Computed values

| Formula | Symmetry | Theory | Result |
|---|---|---|---|
| NaAg2GeF8 | #10 | r2SCAN+rVV10 | mean spins with what they induce (Ag) 0.50 μB |
| Sr3Al2HfO9 | #164 | r²SCAN | states at Fermi level with spin-orbit coupling 0.33 per eV per atom |